Simulation summary

compound, space group, case, theory, remark, result
SnI2O6F2, P2_1, -, r²SCAN+rVV10, -, electron mass (normal to the ab plane) 0.74 m_e; electron mass (along a) 0.90 m_e; electron mass (along b) 5.5 m_e
MnCu3Au12, P4/mmm, -, r2SCAN, -, mean Bader basin volume (Mn) 11.0 Å³; mean Bader basin volume (Cu) 11.5 Å³; mean Bader basin volume (Au) 18.0 Å³
Si3C4, C2/m, in the unit cell of Ge3C4, PBEsol, -, hole mass (harmonic mean over directions) 0.418 m_e
LuIrAl, P-62m, -, SevenNet-l3i5 (machine-learned potential), doubtful: it relaxed to a cell whose proportions differ from the given one's by over 8%, elastic constant C44 26.90 GPa; Poisson's ratio (Hill average) 0.425; longitudinal speed of sound in a polycrystal 3.801 km/s; transverse speed of sound in a polycrystal 1.371 km/s; elastic Debye temperature 175.0 K
C13H14O2, P2_1, -, r²SCAN+rVV10, -, energy above hull 146 meV/atom; cohesive energy 4.97 eV/atom; density 1.35 g/cm³
La2NiPt0.75Ti0.25O6, P2_1/c, random alloy, r²SCAN+U, -, volume 12.4 Å³/atom
MgHg2Se3, Imm2, Mg vacancy, r²SCAN+rVV10 with HSE06 band edges, further charges may be stable, transition level above valence band (+4/+2) 0.14 eV; transition level below conduction band (+4/+2) 0.83 eV; transition level above valence band (+2/0) 0.44 eV; transition level below conduction band (+2/0) 0.53 eV; transition level above valence band (0/-2) 0.49 eV; transition level below conduction band (0/-2) 0.48 eV
MgAg8Al2, C2/m, -, r2SCAN, -, resistivity times mean free path along worst axis 13.6 ×10⁻¹⁶ Ω m²
CuUCl5, C2/c, -, r²SCAN+U, -, net magnetic moment 0.29 μB/atom
HfPdNiZn, F-43m, -, HSE06, doubtful: it includes the strain energy of another functional's geometry, formation energy -0.57 eV/atom
K3SbTe4, I-43m, -, SCAN+rVV10, -, hole mass (harmonic mean over directions) 0.848 m_e
BaAcO2Br, I4mm, -, HSE06, -, calculated least direct gap 4.46 eV; calculated band gap with spin-orbit coupling 4.20 eV; calculated least direct gap with spin-orbit coupling 4.35 eV
tetragonal GeP, -, "neutral missing Ge atom, 32-site supercell", PBEsol, -, density of states within about 0.4 eV of the Fermi level 0.271 states/eV per atom
Al5Ga2P6As, R3m, P = 3 GPa, PET-OMat-S (machine-learned potential), -, volume 20.5 Å³/atom
barite-type BaSeO4 (210), -, -, "DD-RSH-CAM, as a correction to r²SCAN", -, surface ionisation energy by DD-RSH-CAM 10.65 eV; surface electron affinity by DD-RSH-CAM 1.90 eV
Nb2V3Ni, P6_3/mmc, -, r2SCAN, -, "electrons per atom (filled shells, Nb 4d) 4.3; band centre from the Fermi level (filled shells, Nb 4d) -1.95 eV; electrons per atom (filled shells, V 3d) 4.0; band centre from the Fermi level (filled shells, V 3d) -1.67 eV; electrons per atom (filled shells, Ni 3d) 8.7; band centre from the Fermi level (filled shells, Ni 3d) -2.63 eV"
Ca5Sn2Ge2Te3 (110), P4/mmm, -, r2SCAN, -, work function 3.91 eV
ZrNiZn, P-62m, -, r2SCAN, -, permittivity at 633 nm (ε1) 1.7; permittivity at 633 nm (ε2) 29
Sc3Y2Ga2N7, R3m, P = 6 GPa, r2SCAN, -, volume 11.4 Å³/atom
ZrPdAuSn, F-43m, in the unit cell of ZrPdCuSn, PET-MAD-S 1.6 (machine-learned potential), -, lowest optical phonon at the zone centre (negative if imaginary) 93.70 cm⁻¹
CdBe3Se2Te2, R3m, -, HSE06, -, volume 22.5 Å³/atom
HoTl3 (100), Pm-3m, 2 Tl termination above HoTl, r2SCAN, -, work function 4.11 eV
GeAs4Se8, F-43m, electrons, r²SCAN+SOC, "The undoped crystal's own electrons and holes change the coefficient by 10 μV/K or more up to 10¹⁸ per cm³ at 600 K and up to 10¹⁹ at 900 K, and the second set's often at heavier doping and lower temperature too. Those values hang on the gap, and on giving electrons and holes the same relaxation time. r2SCAN usually makes a gap too narrow. HSE06 gives these bands a gap of 0.85 eV", Seebeck coefficient at 300 K (doping 1e+18 per cm³) -410 μV/K; Seebeck coefficient at 300 K (doping 1e+19 per cm³) -220 μV/K; Seebeck coefficient at 300 K (doping 1e+20 per cm³) -80 μV/K; Seebeck coefficient at 300 K (doping 1e+21 per cm³) -19 μV/K
RbCdCl3, Pnma, interstitial Cl, r²SCAN+rVV10 with HSE06 band edges, -, zero phonon line (electron capture at charge 0) 2.95 eV; relaxation energy (electron capture at charge 0) 1.22 eV; mean phonon energy (electron capture at charge 0) 26 meV; lower bound on the Huang Rhys factor (electron capture at charge 0) 46.2; classical barrier to nonradiative capture (electron capture at charge 0) 0.62 eV; emission peak if radiative (electron capture at charge 0) 1.73 eV
TiV2C, Cmcm, -, r²SCAN+SOC, -, volume 11.5 Å³/atom
Ti2Si2O7, C2/m, -, r2SCAN, -, shear modulus 75 GPa; Young's modulus 197 GPa
Mg4Hg2STe5, P3m1, -, optB88-vdW, -, density of states within about 0.4 eV of the Fermi level 0.339 states/eV per atom
Li-natrolite (Li2Al2Si3O10·2H2O), -, -, r2SCAN, -, highest polar longitudinal frequency 3735 cm-1
Bi2SeO6, Ccce, -, MACE-MPA-0 (machine-learned potential), -, lowest optical phonon at the zone centre (negative if imaginary) 56.30 cm⁻¹
CaPt4Ga2, P4_2/mnm, -, r2SCAN, -, states at the Fermi level 0.37 per eV per atom
Cu2ZnGeTe3S, Cm, "missing Cu atom, at the defect's most favorable μ limit", r²SCAN+rVV10 with HSE06 band edges, -, formation energy with Fermi level in mid gap 0.09 eV
NiIr14, P42/mnm, "(101) surface, no spin", r2SCAN, perhaps lowered by a distortion, surface energy 1.65 J/m2